Formula  Symmetry  System  Theory  Remark  Result
rhombohedral MgHg3SeTe3(11-20)  R3m  11.3 Å film  r2SCAN+D4  -  surface electron affinity χ 4.4 eV
orthorhombic Sb4Se3S3  Pmc21  point defect Va_S, site 2b at 0.5 0.45 0.27  r2SCAN+rVV10 with HSE06 band edges  further charges may be stable  E_ZPL (electron capture, initial charge +1) 0.80 eV; lattice reorganization energy λ (e⁻ capture, initial q = +1) 0.67 eV; avg. phonon energy (e⁻ capture at q = +1) 12 meV; HR factor S, lower limit (e⁻ capture, charge state +1) 58.1; classical NMP barrier (e⁻ capture, initial charge state +1) 0.01 eV
tetragonal Zr2TiInC  P4/mmm  -  DFT (r2SCAN)  -  ε″ (interband, 3 eV) 19; ε″ (interband, 5 eV) 9.3
monoclinic La3Au4Al2  C2/m  -  DFT (r2SCAN)  -  EFG V_zz (Al) 2.10 ×10²¹ V/m²; η_Q(Al) 0.68; magnitude of the Al quadrupole coupling constant 7.43 MHz; maximum aluminum nuclear quadrupole resonance (NQR) frequency 2.07 MHz
Pd2Te  Pnma  -  DFT (r2SCAN)  -  real dielectric function ε_1(633 nm) -4.8; imaginary dielectric function ε_2(633 nm) 13
LaGdCl3  C2/m  -  r2SCAN+rVV10  -  effective electron mass along c* 4.1 m0; electron m* (∥ b) 4.5 m0; electron effective mass along the a axis 6.6 m0
tetragonal Sc4Rh3Au  P4/mmm  -  DFT (r2SCAN)  -  ε″ (interband, 0.5 eV) 58; ε″ (interband, 0.75 eV) 48; ε″ (interband, 1 eV) 33; ε″ (interband, 1.25 eV) 22; ε″ (interband, 1.5 eV) 16; ε″ (interband, 2 eV) 7.6
rhombohedral Cd4ZnTe5  R3m  -  HSE06+SOC  -  Seebeck coefficient at zero doping and T = 900 K -490 μV/K